With DFT (r2SCAN), we obtain for Co1 Mn5 (Cmmm) a mean atoms-in-molecules (AIM) charge on Mn of 0.12 e and a mean atoms-in-molecules (AIM) charge on Co of -0.58 e. Calculations on As1 Cr2 P1 (Pmmn) with DFT (r2SCAN) yield a mean atoms-in-molecules (AIM) charge on Cr of 1.03 e, a mean atoms-in-molecules (AIM) charge on As of -0.91 e and a mean atoms-in-molecules (AIM) charge on P of -1.16 e. Calculations on La2Pd5Ga3 (Ibam) with DFT (r2SCAN) yield a mean atoms-in-molecules (AIM) charge on La of 1.61 e, a mean atoms-in-molecules (AIM) charge on Pd of -0.78 e and a mean atoms-in-molecules (AIM) charge on Ga of 0.22 e. Calculations on C$_{19}$H$_{13}$NO (P$\bar{1}$) with r2SCAN+rVV10 yield a mean atoms-in-molecules (AIM) charge on C of 0.09 e, a mean atoms-in-molecules (AIM) charge on H of 0.07 e, a mean atoms-in-molecules (AIM) charge on O of -1.22 e and a mean atoms-in-molecules (AIM) charge on N of -1.35 e. With DFT (r2SCAN), we obtain for Ag5 Al6 Ca3 (Pmmn) a mean atoms-in-molecules (AIM) charge on Ca of 1.38 e, a mean atoms-in-molecules (AIM) charge on Ag of -1.63 e and a mean atoms-in-molecules (AIM) charge on Al of 0.67 e. Calculations on Al1 Sr2 Zn1 (P2$_1$/m) with DFT (r2SCAN) yield a mean atoms-in-molecules (AIM) charge on Sr of 1.26 e, a mean atoms-in-molecules (AIM) charge on Zn of -1.65 e and a mean atoms-in-molecules (AIM) charge on Al of -0.87 e. With DFT (r2SCAN), we obtain for LaPt2SnSb (P4/nmm) a mean atoms-in-molecules (AIM) charge on La of 1.64 e, a mean atoms-in-molecules (AIM) charge on Pt of -1.22 e, a mean atoms-in-molecules (AIM) charge on Sn of 0.52 e and a mean atoms-in-molecules (AIM) charge on Sb of 0.28 e. Calculations on Nb3 O24 P6 W1 (R3) with r2SCAN+U yield a mean atoms-in-molecules (AIM) charge on Nb of 3.03 e, a mean atoms-in-molecules (AIM) charge on W of 2.27 e, a mean atoms-in-molecules (AIM) charge on P of 3.92 e and a mean atoms-in-molecules (AIM) charge on O of -1.45 e. Calculations on Cl4 In1 Li1 Sn1 (P2$_1$/m) with r2SCAN+rVV10 yield a mean atoms-in-molecules (AIM) charge on Li of 0.90 e, a mean atoms-in-molecules (AIM) charge on In of 0.81 e, a mean atoms-in-molecules (AIM) charge on Sn of 1.28 e and a mean atoms-in-molecules (AIM) charge on Cl of -0.75 e. Calculations on AgRhIO6 (P-31c) with DFT (r2SCAN) yield a mean atoms-in-molecules (AIM) charge on Ag of 0.98 e, a mean atoms-in-molecules (AIM) charge on Rh of 1.59 e, a mean atoms-in-molecules (AIM) charge on I of 3.39 e and a mean atoms-in-molecules (AIM) charge on O of -0.99 e. With DFT (r2SCAN), we obtain for CaPdAu3 (Cmcm) a mean atoms-in-molecules (AIM) charge on Ca of 1.48 e, a mean atoms-in-molecules (AIM) charge on Pd of -0.22 e and a mean atoms-in-molecules (AIM) charge on Au of -0.42 e. Calculations on Br4 Ga1 In1 (P2/c) with r2SCAN+rVV10 yield a mean atoms-in-molecules (AIM) charge on In of 0.77 e, a mean atoms-in-molecules (AIM) charge on Ga of 1.41 e and a mean atoms-in-molecules (AIM) charge on Br of -0.54 e. With DFT (r2SCAN), we obtain for La2Ir4SnSb3 (P-4m2) a mean atoms-in-molecules (AIM) charge on La of 1.62 e, a mean atoms-in-molecules (AIM) charge on Ir of -1.18 e, a mean atoms-in-molecules (AIM) charge on Sn of 0.59 e and a mean atoms-in-molecules (AIM) charge on Sb of 0.30 e. Calculations on C17H14Cl2O4 (P-1) with r2SCAN+rVV10 yield a mean atoms-in-molecules (AIM) charge on C of 0.26 e, a mean atoms-in-molecules (AIM) charge on H of 0.05 e, a mean atoms-in-molecules (AIM) charge on O of -1.19 e and a mean atoms-in-molecules (AIM) charge on Cl of -0.19 e. With DFT (r2SCAN), we obtain for B4 Mo2 Zr1 (Immm) a mean atoms-in-molecules (AIM) charge on Zr of 1.67 e, a mean atoms-in-molecules (AIM) charge on Mo of 0.75 e and a mean atoms-in-molecules (AIM) charge on B of -0.79 e. With DFT (r2SCAN), we obtain for Li3Ce3MnSe8 (R-3m) a mean atoms-in-molecules (AIM) charge on Li of 0.91 e, a mean atoms-in-molecules (AIM) charge on Ce of 1.83 e, a mean atoms-in-molecules (AIM) charge on Mn of 1.21 e and a mean atoms-in-molecules (AIM) charge on Se of -1.18 e.